First-principles data

When orthorhombic Al2Fe3Si4 (space group Cmcm) is calculated with LAK, the enthalpy of formation is 0.00 eV/atom.